Computed values

CaTiSe2 [R-3m]
functional: r2SCAN meta-GGA
remark: the magnetic order is undecided
largest atomic moment: 1.35 μB
magnetisation: 0.00 T
size of the spin polarisation at Fermi level: 0.00 %